r²SCAN+rVV10 run on monoclinic Sn3SeS3 in P21/m, monoclinic finished: vibrational entropy at 50 K = 50.4 J/(mol K), vibrational entropy at 100 K = 114.1 J/(mol K), vibrational entropy at 200 K = 209.3 J/(mol K), vibrational entropy at 298 K = 273.0 J/(mol K), vibrational entropy at 600 K = 391.3 J/(mol K), vibrational entropy at 1000 K = 480.2 J/(mol K)